Within HSE06, Si2CN4 (space group Aea2) (+2.4% uniaxial strain parallel to [100]) is found to have a longest distance from N to its first shell of neighbours of 1.738 Å and a mean transverse strain of -0.470 %. C8H10N2O3 (space group Cc) (pressure: 2 GPa) was studied in r2SCAN+D3(BJ), where its longest distance from N to its first shell of neighbours equals 1.355 Å and its change in volume equals -11.33 %. C23H25NO4 (space group P-1) (pressure: 2 GPa) was studied in HSE06+D3, where its longest distance from N to its first shell of neighbours equals 1.027 Å and its change in volume equals -11.40 %.